DFT results

K3CoF6 in Fm-3m | self-consistent phonons (a learned potential corrected by PBEsol, on DFT's structure as the potential relaxed it when warm) | SCPH phonon stabilisation temperature with an interatomic potential corrected to PBEsol: 740 K | static SCPH frequency of the lowest cell-doubling mode at room temperature with a PBEsol-corrected potential: -40 cm-1 | static frequency of the lowest zone-centre optic mode at room temperature from SCPH using a potential corrected to PBEsol: -39 cm-1 | minimum static SCPH frequency in the superlattice at room temperature with a PBEsol-corrected potential: -40 cm-1 | average atomic volume at room temperature calculated within SCPH on a PBEsol-corrected potential: 16.02 Å^3/atom | degree of anharmonicity σ at room temperature from SCPH, as relaxed with a machine-learning potential corrected to PBEsol: 0.37